Calculated properties

At the DFT-PBEsol level, elpasolite K₂NaScF₆ shows a Poisson's ratio (Hill) of 0.261, a polycrystalline P-wave velocity of 5.209 km/s, a polycrystalline transverse sound velocity of 2.962 km/s and a Debye temperature from elastic wave velocities of 396.3 K.

At the DFT-r2SCAN level, ZrSiS in P4/nmm, no. 129 shows a flat-surface solar absorptance of 54 %, a Q_LSP (−ε′/ε″) at 633 nm of 0.00 and a reflectivity R(λ = 633 nm) of 44 %.

According to PBEsol, from the optical spectrum, MgPt₂Al₂ in P-3m1, no. 164 (wavelength: 633, thickness: 10) has a conduction-electron plasma energy of 6.31 eV.

At the r2SCAN+rVV10 level, Be2PoTe in Pmc21 shows a crystal density of 6.23 g/cm³, an energy above the convex hull of competing phases of 9 meV atom⁻¹ and a cohesive energy of the solid of 3.46 eV/atom.

According to DFT-r2SCAN, Ba₂Au₃Ge₅ in Ibam, no. 72 has an enthalpy of formation of -0.5 eV/atom.

According to SCAN, BaMg₂P₂ in P-3m1, no. 164 has a calculated band-gap energy of 1.5 eV.

At the r2SCAN+rVV10 level, CsSrI₃ in Cmcm, no. 63 shows a maximum zone-center phonon frequency without the nonanalytic correction of 137 1/cm, a Raman shift of the most intense peak of 87 1/cm, an absolute Raman efficiency of the dominant line at wavenumbers greater than 50 cm⁻¹ of 40.0 10⁻⁹ per cm and steradian, a differential Raman cross-section per unit volume summed over all non-LO lines above 50 cm⁻¹ of 62.8 10⁻⁹ per cm and steradian and an integrated intensity of the strongest Raman peak relative to the total above 50 cm⁻¹ (LO modes excluded) of 64 %.

According to DFT-PBEsol, TaRhW₂ in P4/mmm, no. 123 has a near-Fermi-level density of states (DOS, window half-width ≈ 0.2 eV) of 1.018 states/eV per atom, a mean carrier speed at the Fermi energy of 4.107 10⁵ m/s, a direction-averaged Drude plasma frequency of 6.357 eV, a bare in-plane plasma frequency ω_p,ab of 6.451 eV, an ω_p ∥ c of 6.165 eV and a product of resistivity and electron mean free path, averaged over directions of 6.478 10⁻¹⁶ Ω m².